| formula | theory | conduction-band edge of MoSi$_{2}$N$_{4}$ above that of Mo$_{0.5}$W$_{0.5}$S$_{2}$ [eV] |
|---|---|---|
| MoSi$_{2}$N$_{4}$/Mo$_{0.5}$W$_{0.5}$S$_{2}$ van der Waals heterostructure | r2SCAN+rVV10 with HSE06 band edges | 0.468 |